compound	symmetry	theory	remark	magnetic moment [μB/formula unit]
AgCuI2	I-42d	DFT (r2SCAN)	-	0.00
Y3Sc7Rh4	C2/m	DFT (r2SCAN)	-	0.00
Mn3Co5Pd2	P3m1	DFT-PBEsol	another spin order may be lower	5.51
CdTe	P6_422	r2SCAN+rVV10	-	0.00
LiRaF3	Pm-3m	DFT (r2SCAN)	-	0.00
W2Os3Pd3	P-6m2	DFT (r2SCAN)	-	0.00
K2LiRuH6	P-3m1	DFT (r2SCAN)	the magnetic order is undecided	1.0
HgMo6Se6S2	R-3	DFT (r2SCAN)	-	1.87